Task: estimate the r²SCAN result for Ta3Y2SmO12 [C2/c].
Answer: static εr 18.9